Simulation summary

Formula, Symmetry, Case, Method, Result
CsLu6SbS11, Pm, "gap: HSE06, wavelength: 589, thickness: 500", r2SCAN+rVV10 with independent particles and HSE06's gap, IPA optical dielectric constant 6.22
Hf2SeS3, R-3m, -, r2SCAN+rVV10 with independent particles and r2SCAN+rVV10's gap, IPA optical dielectric constant 8.71; spread of the absorption onset energy E_onset between polarisations 0.44 eV